Task: estimate the DFT-r2SCAN result for Ba3Cu2O6 (I4/mmm).
Answer: nearest-neighbour bond length d(Cu–O) 1.94 angstrom and nearest-neighbour bond length d(Ba–O) 2.71 angstrom

Q: What does DFT-r2SCAN give for MgCu3Ga3 (R-3)?
A: The real dielectric function ε1(633 nm) is 9.8 and the imaginary part of the relative permittivity at 633 nm is 17.

Q: What does r²SCAN + SOC give for CsAgTiF6 (P312)?
A: The SOC-corrected r2SCAN band gap is 2.90 eV.

Task: estimate the DFT-r2SCAN result for La2RhNiB2N2 (P-4m2).
Answer: ΔEf -1.2 eV atom⁻¹

Q: What does r²SCAN+rVV10 give for InSbTe3 (P21/m)?
A: The ΔEf is -0.3 eV atom⁻¹.

Q: What does r²SCAN+U give for Ba2CrO4 (P21/c)?
A: The chromium electric field gradient (Vzz) is 1.48 ×10²¹ V/m², the Cr-site field-gradient asymmetry parameter is 0.08, the Cr quadrupolar coupling constant CQ (absolute value) is 5.36 MHz and the highest NQR transition frequency for Cr is 2.68 MHz.

Task: estimate the DFT-r2SCAN result for BaCuF4 (Cmc21).
Answer: lattice vibrational free energy at 50 K 41 meV atom⁻¹, lattice vibrational free energy at 100 K 38 meV atom⁻¹, lattice vibrational free energy at 200 K 22 meV atom⁻¹, lattice vibrational free energy at 298 K -4 meV atom⁻¹, lattice vibrational free energy at 600 K -125 meV atom⁻¹ and lattice vibrational free energy at 1000 K -342 meV atom⁻¹

Q: What does r²SCAN+U give for RbCoCr2O8 (P-1)?
A: The nearest-neighbour bond length d(Cr–O) is 1.60 angstrom, the nearest-neighbour bond length d(Co–O) is 1.86 angstrom and the nearest-neighbour bond length d(Rb–O) is 3.03 angstrom.

Q: What does DFT-r2SCAN give for ordered ScPt2Ga0.5Al0.5 (Amm2)?
A: The unscreened Drude plasma energy is 4.30 eV, the minimum unscreened ħω_p over polarizations is 3.29 eV, the lowest plasmon frequency is 12.51 eV, the αs (opaque sample) is 47 %, the VLT (10 nm film) is 26 % and the width of the photon-energy range with hyperbolic dispersion is 0.00 eV.

Task: estimate the r²SCAN+rVV10 result for Rb3PaU2As6 (C2/m).
Answer: hole effective mass along [100] 1.7 m_e, b-axis hole mass mh,b 1.7 m_e and out-of-plane hole effective mass (⊥ ab) 14 m_e

Task: estimate the DFT-HSE06 result for VS (P63/mmc).
Answer: theoretical electronic band gap 2.7 eV

Q: What does DFT-PBEsol give for AgPtCu2 (P2/m) (3 + 3 superlattice)?
A: The ΔEf is 0.0 eV atom⁻¹.

Q: What does DFT-r2SCAN give for Sr3Ga2Ge4 (C2/m)?
A: The unscreened Drude plasma energy is 3.20 eV, the minimum unscreened ħω_p over polarizations is 2.61 eV, the lowest plasmon frequency is 13.27 eV, the αs (opaque sample) is 58 %, the VLT (10 nm film) is 32 % and the width of the photon-energy range with hyperbolic dispersion is 0.00 eV.

Q: What does DFT-PBEsol give for AgGeP (R3m)?
A: The minimum optical phonon frequency ω_min at the Γ point (imaginary modes negative) is -33.68 cm⁻¹.

Task: estimate the DFT-r2SCAN result for amorphous Si74Te26 oxide (remark: a learned potential made the glass).
Answer: static k value 6.230

Q: What does r²SCAN with HSE06 band edges give for S incorporated on the O sublattice (SO) in Li5ReO6 (C2/m) (Wyckoff site 4i, x = 0.27, y = 0, z = 0.73) (remark: further charges may be stable)?
A: The trap level Et − Ev (4+/2+) is 2.14 eV, the trap depth Ec − Et (4+/2+) is 1.46 eV, the trap level Et − Ev (2+/0) is 2.33 eV and the trap depth Ec − Et (2+/0) is 1.27 eV.